Calculated properties

Task: estimate the an optimally tuned hybrid (PBE-based, with a spin-orbit correction) result for V₄Ta₄Ba₁₁O₃₁ (R3̄m, #166).
Answer: calculated energy difference ΔEg between the smallest direct and fundamental band gaps using the optimally tuned (OT) hybrid 0.00 eV

Task: estimate the an optimally tuned hybrid (PBE-based, with a spin-orbit correction) result for Li2ZrF6 (P-31m).
Answer: calculated energy difference ΔEg between the smallest direct and fundamental band gaps using the optimally tuned (OT) hybrid 0.11 eV

Q: What does an optimally tuned hybrid (PBE-based, with a spin-orbit correction) give for stephanite (Ag₅SbS₄)?
A: The calculated energy difference ΔEg between the smallest direct and fundamental band gaps using the optimally tuned (OT) hybrid is 0.00 eV.

Q: What does an optimally tuned hybrid (PBE-based, with a spin-orbit correction) give for thallic iodate (R3̄, #148)?
A: The calculated energy difference ΔEg between the smallest direct and fundamental band gaps using the optimally tuned (OT) hybrid is 0.04 eV.